| Formula | Space group | Theory | Remark | Result |
|---|---|---|---|---|
| Au4SrGe2 | C2/m | r2SCAN | metallic, and in good metals electrons carry most of the heat | K/G 3.65; longitudinal wave speed c_L 3.08 km s⁻¹; transverse acoustic velocity 1.38 km s⁻¹; average elastic wave velocity v_m 1.56 km s⁻¹; T_Debye 167 K; amorphous limit of the lattice thermal conductivity 0.42 W m⁻¹ K⁻¹ |
| Te4S | P3_221 | HSE06 | - | calculated band-gap energy 1.1 eV |